Calculated properties

Calculations on Sc4Au3Ga in R-3m, #166 with r2SCAN yield a worst-axis ρ0λ of 16.5 ×10⁻¹⁶ Ω m². When Y2Mo3O12 (P-421m) is measured, the refractive index is 2.031 (tetragonal, at 570 nm, along c). Calculations on yttrium molybdate (Y2Mo3O12) in P-42_1m, #113 with HSE06 yield a high-frequency dielectric constant of 3.09, a RI of 1.76, a double refraction of 0.044, a sub-bandgap reflectance of 0.076 and an electronic polarizability of 28.1 Å³ per formula unit. With r2SCAN, we obtain for SmFe2Si2 in I4/mmm, #139 (spin-restricted) an E_f of -0.47 eV per atom. With r2SCAN, we obtain for SrZn(SO4)2 in R-3, #148 an average on-site force constant of Sr of 65 N/m, an average on-site force constant of Zn of 125 N/m, an average on-site force constant of S of 1244 N/m and an average on-site force constant of O of 364 N/m. Calculations on caesium hexafluorohafnate (Cs2HfF6) in P-3m1, #164 with r2SCAN yield an E_f of -3.72 eV per atom. With PBEsol, we obtain for lead diselenide (PbSe2) in I4/mcm, #140 an atomic volume of 26.2 A^3/atom. Calculations on Mg2PdF8 in C2/m, #12 (at 600 kelvin) with r2SCAN yield a κ_lat of 3.0 W m-1 K-1, a κL (isotopically pure) of 3.0 W m-1 K-1, a lattice contribution to the thermal conductivity with 100 nm grains of 2.5 W m-1 K-1, a lattice thermal diffusivity (D_lat) of 0.89 mm²/s, a heat capacity at constant volume (Cv) of 3.37 MJ/(m³ K) and a mode-heat-capacity-weighted average anharmonic linewidth as a percentage of frequency of 6.1. Calculations on Zn3In3Ga8 in Immm, #71 with r2SCAN yield a small-sphere absorption in water over the 400–700 nm range of 3.9 μm²/μm³ and a small-sphere absorption in water over the 700–1350 nm range of 1.2 μm²/μm³. With r2SCAN, we obtain for Y3As2P in P-3m1, #164 a worst-axis ρ0λ of 101 ×10⁻¹⁶ Ω m². With r2SCAN, we obtain for CaPd4Al3 in R-3m a small-sphere absorption in water over the 400–700 nm range of 35 μm²/μm³ and a small-sphere absorption in water over the 700–1350 nm range of 4.5 μm²/μm³. Calculations on SrTa6O16 in Cm, #8 with r2SCANh yield a static k value of 52.3. Calculations on ZrNiSi(101) in Pnma, #62 (ZrSi-terminated, with Zr beneath) with r2SCAN yield an average surface stress (fxx + fyy)/2 (positive in tension) of -0.9 N/m. With r2SCAN+rVV10, we obtain for SrCa2As2 in P-3m1, #164 (at 300 kelvin) a lattice thermal conductivity along the a axis of 3.5 W m-1 K-1, a LTC along the b-axis of 3.5 W m-1 K-1 and a κ_lat (c axis) of 4.0 W m-1 K-1. Calculations on PdH2I8 in P-1, #2 with r2SCAN+rVV10 yield an E above hull of 37 meV atom⁻¹, a cohesive energy of 1.93 eV per atom, a density ρ of 4.91 g/cm^3 and an E_form (SOC) of -0.033 eV per atom. Calculations on a native O interstitial in SrMgB2O5 in P2_1/c, #14 (in the growth regime where the defect forms most readily) with r2SCAN with HSE06 band edges (remark: further charges may be stable) yield a formation energy with the Fermi level at midgap of 1.08 eV. Calculations on IrAsS in Pca2_1, #29 with r2SCAN yield a longitudinal piezoelectric e constant maximised over direction of 0.13 C m⁻², a longitudinal d_max of 0.4 pC/N, a maximum piezoelectric strain constant in shear of 0.8 pC/N, a magnitude of the hydrostatic piezoelectric coefficient dh of 0.5 pC/N, a maximum g33 over all directions of 2.5 mV m/N and a (k_t²)_max of 0.0 %. With r2SCAN, we obtain for KZnBr3·2H2O in P21/c an elastic tensor component C44 of 6.0 GPa, an elastic tensor component C55 of 4.7 GPa, an elastic tensor component C66 of 7.6 GPa, an elastic tensor component C15 of 0.9 GPa, an elastic tensor component C25 of 0.5 GPa and an elastic tensor component C35 of -2.0 GPa. With LDA, we obtain for Ge4SSe2Te in Cmmm an atomic volume of 21.9 A^3/atom. With r2SCAN, we obtain for La4NS3Cl3 in P63mc a bulk modulus divided by modulus of rigidity of 2.71, a P-wave velocity VP of 4.36 km s⁻¹, a transverse sound velocity of 2.17 km s⁻¹, an average elastic wave velocity vm of 2.43 km s⁻¹, a characteristic Debye temperature Θ of 248 K and a κph,min of 0.57 W m-1 K-1. With SevenNet-0 (machine-learned potential), we obtain for Sc2CS in R3m, #160 (ε_biax = +2% in the (0001) plane) a lowest ω_opt(Γ) (< 0 if imaginary) of 168.7 cm-1. With r2SCAN, we obtain for Ca16Mg3Sn13 in Amm2, #38 a mean Bader atomic volume of calcium of 16.0 Å³, a mean Bader atomic volume of magnesium of 8.9 Å³ and a mean Bader atomic volume of tin of 48.6 Å³. With LDA, we obtain for FeBe4Al in F-43m, #216 a shear modulus of 148 GPa and a Young's modulus of 343 GPa. With r2SCAN, we obtain for Zr4PdGa in I422, #97 an electric field gradient Vzz at Zr of -6.47 ×10²¹ V/m², a ηQ(Zr) of 0.54, a Zr quadrupolar coupling constant CQ (absolute value) of 27.5 MHz, a highest nuclear quadrupole resonance frequency of zirconium of 7.86 MHz, an electric field gradient Vzz at Pd of -2.67 ×10²¹ V/m² and a ηQ(Pd) of 0.00. Calculations on LaPtAlSi2 in I4mm, #107 with PBEsol yield a lowest ω_opt(Γ) (< 0 if imaginary) of 78.21 cm-1, an e-ph resistivity at 300 K (I ∥ ab) of 27.06 micro-ohm cm, a 300 K lattice-scattering resistivity along c of 44.75 micro-ohm cm, an EPC constant λ of 0.647 and an electronic mean free path ℓ at 300 K of 5.953 nm.